DFT results

Task: estimate the GGA-PBEsol result for Na4PtPdC4 (P-3m1).
Answer: volume of the unit cell (Z = 1) 180.2 Å³

Q: What does GGA-PBEsol give for Sr2Pt6Si (C2/m)?
A: The conventional cell volume is 327.3 Å³ and the number of formula units Z is 2.

Q: What does GGA-PBE give for Pt2NiCu3 (P-3m1)?
A: The unit cell volume (6 atoms) is 79.83 Å³.

Q: What does r2SCAN+U give for Ba4Cu3CrO8 (P42/mmc)?
A: The volume of the conventional unit cell is 488.6 Å³ and the number of formula units Z is 2.

Q: What does r2SCAN+U give for NiPd4O5 (Ama2)?
A: The unit-cell volume is 486.4 Å³ and the number of formula units Z is 4.

Q: What does r²SCAN give for NaBiWTeO8 (I-4)?
A: The unit cell volume is 320.6 Å³ and the number of atoms in the cell is 24.

Q: What does HSE give for Lu2Zn2Al4SiGe (Amm2)?
A: The cell volume V is 361.5 Å³ and the number of formula units Z is 2.

Task: estimate the GGA-PBEsol result for TiNb2 (Cmmm).
Answer: volume of the unit cell (Z = 4) 205.2 Å³ and volume per atom 17.10 Å³